Computed values

BaSbAs (P3m1) was studied in DFT (PBEsol), where its unit-cell volume (Z = 1) equals 93.72 Å³.

Within r2SCAN+rVV10, lead diselenide (PbSe<sub>2</sub>) (I4/mcm) is found to have a cell volume V (Z = 4) of 321.0 Å³ and a volume per atom of 26.75 Å³.

Within PET-OMAD-S+D3(BJ) (machine-learned potential), ZnHfO<sub>3</sub> (R3c) is found to have a unit cell volume (hexagonal axes) of 336.9 Å³ and a number of atoms in the cell of 30.

Ge<sub>2</sub>Si (P6<sub>3</sub>/mmc) was studied in DFT (r2SCAN), where its conventional cell volume (6 atoms) equals 104.4 Å³ and its volume per atom equals 17.41 Å³.

pyrochlore Mn<sub>2</sub>In<sub>2</sub>O<sub>7</sub> was studied in DFT (r2SCAN), where its conventional cell volume equals 917.8 Å³, its number of atoms in the cell equals 88 and its volume per atom equals 10.43 Å³.

cerous bromide (CeBr<sub>3</sub>) (P6<sub>3</sub>/m) was studied in DFT (r2SCAN), where its volume of the unit cell (8 atoms) equals 247.6 Å³ and its volume per atom equals 30.95 Å³.

Within GAM, In2BiS (P4/mmm) is found to have a unit cell volume (Z = 1) of 121.6 Å³ and a volume per atom of 30.41 Å³.

dibismuth tritelluride (Bi<sub>2</sub>Te<sub>3</sub>) (R-3m) was studied in DFT (LDA), where its cell volume (hexagonal axes, Z = 3) equals 497.1 Å³.

Within hybrid DFT (HSE06), BaV<sub>3</sub>NS<sub>4</sub> (P2<sub>1</sub>) is found to have a unit-cell volume (Z = 2) of 378.4 Å³.

Within DFT (r2SCAN), SrCoAl4 (Pmma) is found to have a cell volume V of 225.8 Å³ and a number of formula units Z of 2.

Within r2SCAN+U, BaSr<sub>4</sub>Mo<sub>5</sub>O<sub>15</sub> (P4/mmm) is found to have a volume of the conventional unit cell of 326.2 Å³ and a number of formula units Z of 1.

CrFeAs (P-62m) was studied in DFT (r2SCAN), where its unit-cell volume (Z = 3) equals 130.7 Å³ and its volume per atom equals 14.52 Å³.

Within DFT (r2SCAN), Mo<sub>2</sub>Sn<sub>3</sub>Sb (Fmm2) is found to have a unit-cell volume (24 atoms) of 497.6 Å³.

CrPt<sub>3</sub> (P6<sub>3</sub>/mmc) was studied in TM, where its volume of the conventional unit cell (8 atoms) equals 115.7 Å³.

Within r2SCAN+rVV10, defect chalcopyrite mercury indium selenide is found to have a volume of the conventional unit cell (14 atoms) of 399.8 Å³.

Within r2SCAN+SOC, CaZrN<sub>2</sub> (R-3m) is found to have a cell volume (hexagonal axes) of 159.3 Å³, a number of atoms in the cell of 12 and a volume per atom of 13.27 Å³.

La<sub>2</sub>AgF<sub>8</sub> (C2/m) was studied in DFT (r2SCAN), where its conventional cell volume (22 atoms) equals 364.3 Å³.

RbPtO<sub>6</sub>I (P312) was studied in PET-OMat-S (machine-learned potential), where its unit-cell volume (9 atoms) equals 154.8 Å³.

Cd2In2O5 (R3m) was studied in MACE-MPA-0 (machine-learned potential), where its unit cell volume (hexagonal axes) equals 414.2 Å³ and its number of atoms in the cell equals 27.

Within DFT (r2SCAN), Hf4RuIr3 (I4/mmm) is found to have a conventional cell volume of 277.8 Å³ and a number of atoms in the cell of 16.

EuPdPb (Pnma) was studied in DFT (PBE), where its cell volume (Z = 4) equals 304.0 Å³ and its volume per atom equals 25.33 Å³.

RaBaFeTeO<sub>6</sub> (Cccm) was studied in r2SCAN+U, where its unit cell volume equals 564.8 Å³ and its number of formula units Z equals 4.

Within r2SCAN+U, Cu<sub>3</sub>ZnW<sub>4</sub>O<sub>16</sub> (P1) is found to have a volume of the conventional unit cell (24 atoms) of 266.2 Å³.

SrFe<sub>3</sub>O<sub>6</sub> (C2/m) was studied in DFT (r2SCAN), where its unit cell volume equals 269.6 Å³ and its number of atoms in the cell equals 20.